Simulation summary

crystal & symmetry & method & ħω_p [eV] & rms electron group velocity at EF [×10⁵ m/s] & ρ·λ [×10⁻¹⁶ Ω m²] & minimum plasma energy ħω_p [eV] & largest principal value of ωp [eV] & product of bulk resistivity and mean free path (ρ0λ) along the optimal axis [×10⁻¹⁶ Ω m²] \\
\hline
LaNb2Ga4 & I4/mmm & r2SCAN meta-GGA & 3.12 & 3.55 & 19.7 & 2.67 & 3.85 & 14.4 \\
Hf3PdAu2Al3 & P-62m & r2SCAN meta-GGA & 2.96 & 4.66 & 27.4 & 2.54 & 3.65 & 19.3 \\
YCo2Zn10 & Fmmm & r2SCAN meta-GGA & 4.14 & 5.42 & 17.0 & 3.95 & 4.34 & 15.7 \\
LaNi2Ge3 & I4/mmm & r2SCAN meta-GGA & 3.93 & 4.51 & 14.9 & 2.38 & 4.51 & 11.4 \\
Ba3Sr3Ca & P63/m & r2SCAN meta-GGA & 0.78 & 2.02 & 183 & 0.56 & 1.09 & 97.5 \\
ZrTiMn2 & P4/mmm & r2SCAN meta-GGA & 5.34 & 4.03 & 7.58 & 5.19 & 5.41 & 7.18 \\
Sr2ZnNbO6 & C2/m & r2SCAN meta-GGA & 2.24 & 2.91 & 32.6 & 2.19 & 2.29 & 31.3 \\
Mg2MnAl3 & Cmcm & r2SCAN meta-GGA & 3.32 & 4.92 & 24.0 & 2.30 & 3.89 & 17.9 \\
LuNiAl2 & Cmcm & r2SCAN meta-GGA & 4.19 & 5.47 & 16.7 & 3.33 & 5.09 & 11.6 \\
TiMnSi & P-62m & r2SCAN meta-GGA & 2.18 & 2.42 & 28.9 & 1.47 & 3.15 & 15.1 \\
Pd2TiGe & I4/mmm & r2SCAN meta-GGA & 1.94 & 2.90 & 40.3 & 1.93 & 1.95 & 39.5 \\
La3InGe & Fmmm & r2SCAN meta-GGA & 2.25 & 2.95 & 31.9 & 1.68 & 3.01 & 20.8 \\
TiNbSi2As2 & P4mm & r2SCAN meta-GGA & 3.49 & 4.86 & 20.6 & 2.10 & 4.01 & 15.9 \\
BaZn2InSn & P4/nmm & r2SCAN meta-GGA & 4.45 & 7.51 & 20.4 & 2.71 & 5.11 & 16.2 \\
Ti3GaC & P4/mbm & r2SCAN meta-GGA & 2.75 & 2.80 & 18.7 & 2.69 & 2.87 & 16.6 \\
Lu2OsB6 & Pbam & r2SCAN meta-GGA & 1.81 & 4.20 & 67.5 & 1.26 & 2.07 & 53.7 \\
Ti2Au3Zn & P-3m1 & r2SCAN meta-GGA & 2.83 & 3.05 & 21.3 & 2.77 & 2.95 & 19.6 \\
Sr2Ga2Sn3 & C2/m & r2SCAN meta-GGA & 3.95 & 7.28 & 25.6 & 2.18 & 5.25 & 16.2 \\
Sr2BiZnO5 & Cmc21 & r2SCAN meta-GGA & 1.54 & 2.56 & 56.4 & 0.64 & 2.19 & 29.8 \\
Y8SnGe3Te4 & R-3m & r2SCAN+rVV10 & 1.32 & 4.02 & 121 & 1.30 & 1.35 & 117 \\
LaMg4Pd2 & Cmmm & r2SCAN meta-GGA & 5.16 & 6.61 & 12.9 & 4.42 & 5.54 & 11.4 \\
CaAg4ZnIn2 & R-3m & r2SCAN meta-GGA & 6.51 & 10.0 & 11.9 & 5.66 & 6.90 & 10.7 \\
ThPuP2 & R-3m & r2SCAN meta-GGA & 1.21 & 2.65 & 91.4 & 1.17 & 1.29 & 91.0 \\
ZnC & P-3m1 & r2SCAN+rVV10 & 5.94 & 11.4 & 16.3 & 1.49 & 7.20 & 11.1 \\